DFT results

Compound	Symmetry	Theory	Result
K<sub>16</sub>TiSi<sub>7</sub>Se<sub>8</sub>S<sub>16</sub>	Cm	r²SCAN+rVV10	volume of the unit cell 2693 Å³; number of atoms in the cell 96; volume per atom 28.05 Å³
HgZnS<sub>2</sub>	Pna2<sub>1</sub>	HSE	unit cell volume 363.6 Å³; number of formula units Z 4; volume per atom 22.73 Å³
Na3As-type Na<sub>3</sub>Sb	-	GGA-PBEsol	cell volume (8 atoms) 231.8 Å³; volume per atom 28.97 Å³
Ta<sub>2</sub>Nb<sub>3</sub>CN<sub>4</sub>	Cm	GGA-PBEsol	conventional cell volume (20 atoms) 214.8 Å³; volume per atom 10.74 Å³
V<sub>4</sub>GaS<sub>8</sub>	F-43m	GGA-PBE	volume of the conventional unit cell (52 atoms) 920.6 Å³
ReMoO<sub>6</sub>	P4/mmm	GGA-PBE	cell volume 110.0 Å³; number of formula units Z 1; volume per atom 13.75 Å³
Cu<sub>2</sub>HgTiS<sub>2</sub>Se<sub>2</sub>	Fmm2	SevenNet-0 (machine-learned potential)	cell volume 715.4 Å³; number of formula units Z 4
Na<sub>2</sub>Pb(BO<sub>3</sub>)<sub>2</sub>	R-3	r²SCAN	cell volume (hexagonal axes, Z = 3) 374.2 Å³; volume per atom 11.34 Å³
ordered Al<sub>0.5</sub>In<sub>0.5</sub>N	P3m1	GGA-PBEsol	unit cell volume 51.62 Å³; number of atoms in the cell 4; volume per atom 12.90 Å³
CdTe	P6<sub>4</sub>22	r²SCAN+rVV10	unit cell volume 184.9 Å³; number of atoms in the cell 6
La<sub>5</sub>Tl<sub>3</sub>I	P6<sub>3</sub>/mcm	GGA-PBE	volume of the conventional unit cell (Z = 2) 603.2 Å³
Ta3Ir4Ga	P2/m	r²SCAN	unit cell volume 247.4 Å³; number of formula units Z 2
C<sub>10</sub>H<sub>6</sub>Cl<sub>2</sub>N<sub>2</sub>O<sub>4</sub>	P-1	HSE06+D3(BJ)	cell volume V 285.9 Å³; number of formula units Z 1; volume per atom 11.91 Å³
ReRu<sub>3</sub>Pt<sub>2</sub>	P-62m	GGA-PBE	cell volume 86.82 Å³; number of atoms in the cell 6; volume per atom 14.47 Å³
MnP-type ZrTe	Pnma	GGA-PBE	cell volume (Z = 4) 198.4 Å³
Ba3AlO5	I4/mcm	vdW-DF3-opt2	unit cell volume (Z = 4) 609.1 Å³
RhS2	Pnnm	GGA-PBE	unit-cell volume (6 atoms) 100.4 Å³
Ni<sub>2</sub>VRe<sub>2</sub>AsO<sub>14</sub>	P-31c	r²SCAN+U+rVV10	unit cell volume (40 atoms) 482.4 Å³
K<sub>4</sub>BeAsP	R3m	PET-OMAD-S (machine-learned potential)	conventional cell volume (hexagonal axes) 679.9 Å³; number of formula units Z 3
BaLaH<sub>3</sub>O	P2<sub>1</sub>/m	r²SCAN+rVV10	volume of the unit cell (Z = 2) 194.5 Å³; volume per atom 16.21 Å³
AgCd<sub>2</sub>AlS<sub>4</sub>	I-42m	r²SCANh	unit cell volume 371.5 Å³; number of formula units Z 2; volume per atom 23.22 Å³
CdAsSe<sub>2</sub>Br	C2/m	r²SCAN+rVV10	cell volume V 515.4 Å³; number of atoms in the cell 20; volume per atom 25.77 Å³
IrO<sub>3</sub>F	P-1	r²SCAN+rVV10	unit cell volume (Z = 4) 238.4 Å³
HfTi2Ni2Pd2As4	Pm	r²SCAN	unit cell volume 177.0 Å³; number of atoms in the cell 11; volume per atom 16.09 Å³